C16H16BrNO2 [No. 2]; r2SCAN+rVV10; magnitude of CQ(Br) 507 MHz; highest Br NQR frequency 254 MHz
SmMnO3 [Pnma], at 300 K; r2SCAN+U; phonon thermal conductivity (κph) 6.4 W/m·K; isotopically pure κph 6.5 W/m·K; κL at 100 nm grain size 4.3 W/m·K; lattice thermal diffusivity (D_lat) 2.3 mm²/s; constant-volume heat capacity 2.80 MJ/(m³ K); anharmonic phonon linewidth as a percentage of phonon frequency (weighted by heat capacity) 1.8